First-principles data

Crystal	Symmetry	Method	Result
lithium metatantalate	P6322, hexagonal	DFT-PBEsol	unit cell volume (10 atoms) 97.62 Å³; volume per atom 9.762 Å³
boron nitride	Fmm2, orthorhombic	DFT (LDA)	unit cell volume (8 atoms) 69.94 Å³
Mo5Li4O10	P-1, triclinic	r2SCAN+U	unit cell volume (Z = 1) 197.0 Å³
Cr2ScTe4	C2/m, monoclinic	r2SCAN+rVV10	unit cell volume 367.4 Å³; number of formula units Z 2; volume per atom 26.24 Å³
Sn3Ti2O10	P-421m, tetragonal	DFT-r2SCAN	unit cell volume 342.6 Å³; number of atoms in the cell 30
EuRbO2	R-3m, rhombohedral	DFT-r2SCAN	unit cell volume (hexagonal axes, Z = 3) 216.0 Å³
IrNb6Sb	Pm-3, cubic	DFT-r2SCAN	unit cell volume 141.9 Å³; number of atoms in the cell 8
In3AlGa2P3As3	P31c	DFT-PBE	unit cell volume (Z = 2) 600.1 Å³